Simulation summary

Crystal & Space group & System & Method & Grain-interior phonon thermal conductivity parallel to a at 100 nm grain size [W/(m K)] & b-axis κph within one 100 nm crystallite [W/(m K)] & Lattice thermal conductivity κL of an individual 100 nm crystallite along the c axis [W/(m K)] \\
\hline
Ga2AlCrS6 & C2/c & at 300 K & DFT-r2SCAN & 2.4 & 2.5 & 3.8 \\